We ran r2SCAN with HSE06 band edges on zircon LuVO4 (remark: only lower bounds) and found that its n-type doping limit below the CBM is -0.82 eV.
We ran r2SCAN+rVV10 with HSE06 band edges on C15H13ClN2O2S [P-1] and found that its n-type doping limit below the CBM is 1.56 eV.
When ScRhF6 [R-3] is calculated with r2SCAN with HSE06 band edges (remark: only lower bounds), the n-type doping limit below the CBM is 0.42 eV.
We ran r2SCAN with HSE06 band edges on WO3 [P-421m] (remark: The perfect crystal gains by a distortion that a defect or a carrier set off in another calculation, so it is probably unstable at 0 K, and these numbers are for the undistorted form) and found that its n-type doping limit below the CBM is -1.27 eV.
When Li3BS3 [Pnma] is calculated with r2SCAN with HSE06 band edges, the n-type doping limit below the CBM is 1.47 eV.